{"compound": "Nb3Ga/O-terminated diamond(110) Schottky junction", "method": "r2SCAN", "interface energy E_int [J/m²]": -4.35}